{"formula": "Ba₂Sr₃InGa₅", "sg": "P6̄m2", "case": "Y_Sr defect (14-fold site), substitution level 1/12", "xc": "r2SCAN+SOC", "remark": "doubtful: it includes the strain energy of another functional's geometry", "ΔE_sub [eV]": 0.09}
{"formula": "KCuHfSe₃(100) surface", "sg": "P2₁/m", "xc": "r²SCAN", "E_vac − E_VBM [eV]": 2.38}
{"formula": "Gd₃SbO₇", "sg": "Cmcm", "case": "at a temperature of 300 K", "xc": "r²SCAN", "lattice contribution to the thermal conductivity parallel to a [W/mK]": 1.8, "κph ∥ b [W/mK]": 1.6, "lattice part of the thermal conductivity along c [W/mK]": 2.7}
{"formula": "ordered Mg₀.₅Cd₀.₅S", "sg": "Pmmn", "xc": "r2SCAN+D4", "mean clamped-ion dielectric constant": 6.162, "long-wavelength refractive index n∞ averaged over polarisation directions": 2.482}
{"formula": "MnTi(SO₄)₃", "sg": "R3c", "case": "at a temperature of 300 K", "xc": "r2SCAN+U", "phonon frequency below which 50% of the heat is carried for a grain size of 100 nm [cm⁻¹]": 57}
{"formula": "Ca₃Mn₅Cl₁₆", "sg": "Cm", "xc": "r2SCAN+U+rVV10", "E_hull [meV per atom]": 29, "D_calc [g cm⁻³]": 2.69}
{"formula": "BaSr₄Ir", "sg": "C2/m", "xc": "r²SCAN", "net magnetization [μB per atom]": 0.11}
{"formula": "NaCaGeBr₅", "sg": "C2/c", "xc": "r2SCAN with spin–orbit coupling", "hole-band spin splitting [meV]": 0.00, "VB spin-splitting coefficient α [eV Å]": 0.00, "spin-orbit-induced spin splitting in the conduction band [meV]": 0.00, "linear spin-splitting coefficient of the conduction band [eV Å]": 0.00}
{"formula": "SrAg2GeSe2S2", "sg": "C2", "xc": "r²SCAN", "electron density-of-states effective mass [m0]": 0.27, "NC (300 K) [cm⁻³]": 3.5e+18, "splitting between the lowest and second-lowest conduction bands [eV]": 1.49, "effective mass of a hole (m*h) [m0]": 0.41, "effective hole mass for density of states calculations [m0]": 0.43, "hole effective density of states (Nv) at 300 K [cm⁻³]": 7.2e+18}
{"formula": "MnH2P2O7", "sg": "C2/c", "xc": "r2SCAN+U", "me* [m0]": 0.51}
{"formula": "C₄H₈Li₂O₈", "sg": "P1̄", "xc": "r2SCAN+rVV10", "E_hull [meV per atom]": 91, "crystal binding energy relative to isolated atoms [eV per atom]": 4.58, "D_calc [g cm⁻³]": 1.78}
{"formula": "Sc3Se2S2", "sg": "C2/m", "xc": "r²SCAN", "D_calc [g cm⁻³]": 3.97, "energy relative to competing phases [meV per atom]": 2, "density of states at the Fermi energy [per eV per atom]": 0.29}
{"formula": "Rb₂Ce₂PuS₆", "sg": "C2/m", "xc": "r2SCAN+rVV10", "charge-current spin polarization Pj [%]": 100}
{"formula": "Pt3Ge2", "sg": "Cmcm", "xc": "r²SCAN", "PDOS(EF) of platinum 5d orbitals per eV per atom of Pt": 0.30, "PDOS(EF) of germanium 4s orbitals per eV per atom of Ge": 0.084, "PDOS(EF) of germanium 4p orbitals per eV per atom of Ge": 0.28}
{"formula": "CsSmTe₂", "sg": "R3̄m", "xc": "r2SCAN+rVV10", "volume [Å³ per atom]": 40.1}
{"formula": "C₁₄H₁₀Cl₂O₂", "sg": "P1̄", "xc": "r2SCAN+rVV10", "electron density-of-states effective mass [m0]": 8.1, "NC (300 K) [cm⁻³]": 5.8e+20, "splitting between the lowest and second-lowest conduction bands [eV]": 0.18, "effective mass of a hole (m*h) [m0]": 6.4, "effective hole mass for density of states calculations [m0]": 6.7, "hole effective density of states (Nv) at 300 K [cm⁻³]": 4.4e+20}
{"formula": "Tm₃PbC", "sg": "Pm3̄m", "case": "neutral V_Tm defect, Tm-rich conditions", "xc": "r²SCAN", "ΔEf without atomic relaxation [eV]": 2.40}
{"formula": "SrMg4Ge2", "sg": "P42/mnm", "case": "(100) surface, ending in Sr over Mg", "xc": "r²SCAN", "E_vac − EF [eV]": 2.98}
{"formula": "27R-SiC", "xc": "AMSET (on r2SCAN's bands)", "electron mobility (μe) in the PD [cm² V⁻¹ s⁻¹]": 1545.7, "hole mobility in the photodiode [cm² V⁻¹ s⁻¹]": 322.0}
{"formula": "KMnGeF5", "sg": "C2/c", "xc": "r2SCAN+U", "EFG Vzz (K) [×10²¹ V/m²]": 2.01, "EFG asymmetry (K)": 0.77, "K quadrupolar coupling constant CQ (absolute value) [MHz]": 2.93, "frequency of the uppermost K NQR line [MHz]": 1.60, "EFG Vzz (Mn) [×10²¹ V/m²]": 3.87, "EFG asymmetry (Mn)": 0.59}
{"formula": "Cu₂Ag₂Al", "sg": "I4/mmm", "xc": "r²SCAN", "volume [Å³ per atom]": 14.4}
{"formula": "Mg2AuGa", "sg": "P4/mmm", "xc": "r²SCAN", "bulk modulus B0 [GPa]": 70}
{"formula": "ordered BaCaSi₀.₅Ge₀.₅Te₄", "sg": "Pm", "xc": "HSE06", "minimum optical phonon frequency ω_min at the Γ point (imaginary modes negative) [cm⁻¹]": -48.89}
{"formula": "Sr2YWO6", "sg": "P21/c", "xc": "r2SCAN+U", "m(W) [Bohr magnetons]": 0.44}